V2CuCaBa2F14 (C2/c) | r2SCAN+U | local magnetic moment on Cu -0.74 μ_B | local magnetic moment on V 1.50 μ_B
TiAuZn (P63/mmc) | r2SCAN meta-GGA | energy width ΔE of the hyperbolic window 0.00 eV | avg. Im ε_inter for λ from 800 to 2500 nm 41
Ti3Ge (Cmcm) | WC | cell volume per atom 15.5 Å3/atom
Zn6TiLu5 (Immm) | r2SCAN meta-GGA | formation enthalpy -0.33 eV atom⁻¹
Al/Cd2SeTe(110) stack | r2SCAN with HSE06 band edges (remark: this method failed a lab check: a barrier's change between two contacts on one III–V crystal; this method failed a lab check: a barrier's change between two nitrides or other such compounds on Si or Ge) | n-type SBH -0.08 eV | p-type SBH 1.18 eV
Y2HfTaN4 (P2/m) | r2SCAN meta-GGA | electric field gradient Vzz at Hf 2.90 ×10²¹ V/m² | EFG asymmetry parameter η at the Hf site 0.90 | abs(CQ) for Hf 236 MHz | highest NQR transition frequency for Hf 46.2 MHz | electric field gradient Vzz at Ta 2.98 ×10²¹ V/m² | EFG asymmetry parameter η at the Ta site 0.68
Fe2HPO3F2 (Pnma) | r2SCAN+U | elastic tensor component C44 32.3 GPa | elastic tensor component C55 32.3 GPa | elastic tensor component C66 40.2 GPa
AgInSe2 (P42/m), -1% uniaxial strain along [100] | DD-r2SCANH | computed band gap 3.94 eV; vs measured: unstrained AgInSe2 (chalcopyrite, I-42d): band gap = 1.24 eV (300 K)
AgYPbF6 (P-31c) | r2SCAN meta-GGA | cell volume per atom 17.9 Å3/atom
Bi4Pd2Sr3 (C2/m) | r2SCAN+rVV10 | Im ε_inter at ħω = 3 eV 11 | Im ε_inter at ħω = 5 eV 6.7
GaY3S6 (Cmc21), Ge_Ga, 1-in-4 replacement | HSE06 hybrid DFT | unit-cell edge length a 10.66 Å | unit-cell parameter b 13.28 Å | unit-cell edge length c 6.485 Å | average distance from the impurity site to the 4 nearest atoms 2.373 Å | relative change in volume per atom 0.463 %
Bi2Pt2ZrMg (I-42d), calculated at 600 K | r2SCAN meta-GGA | 3rd-order/2nd-order force ratio in percent for thermal displacements with classical statistics 23 | four-phonon scattering as a percentage of all scattering of heat-carrying phonons 13 | coherence contribution to lattice thermal conductivity in percent 6
AlHg2LiSe4 (I-4) | HSE06 hybrid DFT | computed min. direct gap 1.858 eV | directionally averaged hole effective mass (harmonic mean) 0.402 m_0
AlAgP2Se6 (C2), electrons in the conduction band | HSE06 with spin–orbit coupling | maximum PF/τ at 300 K with a Seebeck coefficient of at least 100 μV/K in magnitude 2.3 ×10¹⁰ W/(m K² s) | maximum PF/τ at 600 K with a Seebeck coefficient of at least 100 μV/K in magnitude 25 ×10¹⁰ W/(m K² s)
TiNiSi-type AlPdTb | r2SCAN meta-GGA | mean Bader basin volume V_Bader of Tb 17.5 Å3 | mean Bader basin volume V_Bader of Pd 29.1 Å3 | mean Bader basin volume V_Bader of Al 12.8 Å3
MgCaSrAsP (Cmc21), electrons in the conduction band | r2SCAN with spin–orbit coupling | absolute Seebeck coefficient S(T = 300 K) at doping level N = 1e+18 cm⁻³ -403 μV/K | absolute Seebeck coefficient S(T = 300 K) at doping level N = 1e+19 cm⁻³ -213 μV/K | absolute Seebeck coefficient S(T = 300 K) at doping level N = 1e+20 cm⁻³ -69 μV/K | absolute Seebeck coefficient S(T = 300 K) at doping level N = 1e+21 cm⁻³ -31 μV/K
IrY4Se2 (Cmcm) | r2SCAN+rVV10 | ρλ product along the least favorable axis 54.5 ×10⁻¹⁶ Ω m² | degree of transport spin polarisation 23 %
Rh(001) deposited on Ni2B(112) | r2SCAN+rVV10 | work of separation W_sep 4.67 J m-2 | work of adhesion (capped at twice the metal surface energy) 4.67 J m-2 | θc 59 degrees | vertical distance across the interface 1.37 Å
Cu2SiTe3 (Cc) | r2SCAN+rVV10 with HSE06 band edges | p-type Fermi-level pinning energy relative to the valence band maximum -0.70 eV | n-type doping limit below the CBM 0.59 eV
BaTaO2N (P4mm) | r2SCAN meta-GGA | in-plane (ab) hole effective mass 2.4 m_0 | mh* along c 0.45 m_0
Ag2GaAlS4 (I-4), (101) surface, ending in Ag over S, Ag, S and Ga and, on the other side, ending in S over Al | r2SCAN meta-GGA | surface energy γ̄ (mean of top and bottom surfaces) 0.53 J m-2 | average isotropic surface stress (positive = tensile) -0.1 N/m
alpha-SrBr2 | r2SCAN+rVV10 | F_vib(50 K) 17 meV/atom | F_vib(100 K) 9 meV/atom | F_vib(200 K) -21 meV/atom | F_vib(298 K) -63 meV/atom | F_vib(600 K) -236 meV/atom | F_vib(1000 K) -526 meV/atom
InLiSe2 (Pna21), calculated at 300 K | r2SCAN+rVV10 | 50% quantile of the κL-weighted phonon frequency distribution for a 100 nm grain size 39 cm^-1 | 90% quantile of the κL-weighted phonon frequency distribution for a 100 nm grain size 80 cm^-1
MnSmO3 (Pnma) | r2SCAN+U | nearest-neighbour bond length d(Mn–O) 1.92 Å | nearest-neighbour bond length d(Sm–O) 2.32 Å
chalcopyrite SnBeAs2, Sn_i | r2SCAN with HSE06 band edges (remark: further charges may be stable) | number of unpaired spins in charge state +3 1 | number of unpaired spins in charge state +2 0.00 | number of unpaired spins in charge state 0 0.00
MoTaC2 (P63/mmc) | r2SCAN meta-GGA | B0 335 GPa
luzonite-type Ga3InP4 | GGA-PBEsol | lowest q = 0 optical phonon frequency ν_opt (minus sign if imaginary) 79.51 cm^-1 | average κL at 300 K 55.52 W m-1 K-1 | isotopically pure lattice thermal conductivity κ_pure at 300 K, averaged over x, y and z 58.38 W m-1 K-1
Ga5AlSr4 (Amm2) | BLYP | density of states N(E) averaged over approximately EF ± 0.4 eV 0.588 states/eV per atom
YLaO2Te (I4mm) | r2SCAN meta-GGA | √⟨u_c²⟩ of La at 298 K 0.081 Å | root-mean-square displacement of lanthanum perpendicular to the c axis at 298 K 0.074 Å | √⟨u_c²⟩ of Y at 298 K 0.081 Å | root-mean-square displacement of yttrium perpendicular to the c axis at 298 K 0.079 Å | √⟨u_c²⟩ of O at 298 K 0.095 Å | root-mean-square displacement of oxygen perpendicular to the c axis at 298 K 0.078 Å
V6RhGa (Pm-3) | r2SCAN meta-GGA | λ 0.72 | proportion of the total e-ph coupling strength λ carried by the three lowest-lying branches 15 % | superconducting transition temperature 7.5 K | Tc^aniso 8.1 K | McMillan Tc 7.8 K | superconducting transition temperature from the Allen–Dynes formula 8.1 K
KIBr (C2/m) | HSE06 hybrid DFT | computed minimum vertical gap between the valence and conduction bands 2.83 eV | computed electronic band gap Eg with SOC included 2.66 eV | computed Eg^dir (with SOC) 2.67 eV
BS (R3m) | DD-r2SCANH | computed min. direct gap 4.565 eV